Calculations on B2 Tc3 Y1 in P6/mmm, no. 191 with r2SCAN yield a net spin moment of 0.00 μB per atom.
With SCAN, we obtain for Ba24 La1 O25 in I4/m, no. 87 a net spin moment of 0.00 μB per atom.
Calculations on indium antimonide-I with HSE06+D3 yield a net spin moment of 0.00 μB per atom.
With HSE06, we obtain for Cs4 Ge7 Sn2 in Fmm2, no. 42 a net spin moment of 0.00 μB per atom.
With r2SCAN, we obtain for Co1 Pd3 Zn4 in P4/mmm, no. 123 a net spin moment of 0.00 μB per atom.
With r2SCAN, we obtain for Th5Pt4Cd in P4/m a net spin moment of 0.00 μB per atom.
With r2SCAN, we obtain for BaAl2O4 (barium aluminate) in P-31m, no. 162 a net spin moment of 0.00 μB per atom.
With LDA, we obtain for a freestanding sheet of VCl3 (vanadium(III) chloride) (keeping the TiCl3 lattice) a net spin moment of 0.50 μB per atom.
With PBEsol, we obtain for Ag1 Fe4 Pd6 Zn1 in I4/mmm, no. 139 a net spin moment of 1.12 μB per atom.
Calculations on Al1 Cr1 Ga2 Rh4 in P4/mmm, no. 123 (at p = 12 GPa) with PBEsol yield a net spin moment of 0.00 μB per atom.
With PBEsol+SOC, we obtain for Co1 V1 in Pm-3m, no. 221 (-1% [110] uniaxial strain) a net spin moment of 0.91 μB per atom.
With r2SCAN, we obtain for Al1 B1 Li4 N2 O2 in Pmmn, no. 59 a net spin moment of 0.00 μB per atom.
With r2SCAN, we obtain for O8 Pb1 Pt2 Zn2 in Pnnm, no. 58 a net spin moment of 0.00 μB per atom.
With r²SCAN+U, we obtain for GdMo2SbO9 in C2/c (remark: the magnetic order is undecided) a net spin moment of 0.54 μB per atom.
With r2SCAN, we obtain for Fe1 Nb2 Pd9 in P4/mmm, no. 123 a net spin moment of 0.00 μB per atom.
With r²SCAN+U, we obtain for Cr1 Cs1 F4 in P-62m, no. 189 a net spin moment of 0.00 μB per atom.
Calculations on Cl8 Mn1 Rb1 Sn2 in P-1, no. 2 with r²SCAN+U+rVV10 yield a net spin moment of 0.33 μB per atom.
With PBEsol+SOC, we obtain for CoIr5Si3 in I-4m2 (remark: doubtful) a net spin moment of 0.04 μB per atom.
Calculations on Ag1 Np1 Sr1 Te3 in P21/m, no. 11 with r²SCAN+rVV10 yield a net spin moment of 0.67 μB per atom.
Calculations on RuBe2Si in F-43m with r2SCAN yield a net spin moment of 0.00 μB per atom.
Calculations on Co1 Ni3 Pt2 in P3m1, no. 156 with HSEsol yield a net spin moment of 0.84 μB per atom.
Calculations on Bi9 O26 Si6 in P1, no. 1 with r2SCAN yield a net spin moment of 0.02 μB per atom.
With r2SCAN, we obtain for Co1 Sb1 Y4 in P21/m, no. 11 a net spin moment of 0.00 μB per atom.
Calculations on Fe3 Mn2 Pt3 in R3m, no. 160 with PBEsol yield a net spin moment of 0.00 μB per atom.